DFT results

r²SCAN gives GaCuAuMg in F-43m a unit cell volume of 246.4 Å³ and a number of formula units Z of 4.
r²SCAN predicts that Ta4NbRu in Cmmm has a unit cell volume (Z = 2) of 204.7 Å³.
r²SCAN predicts that ZnBa2O2Cl2 in I4/mmm has a unit cell volume (14 atoms) of 285.0 Å³.
r²SCAN gives Fe9O10 in P-1 (remark: not the ground state) a unit cell volume of 190.0 Å³ and a number of formula units Z of 1.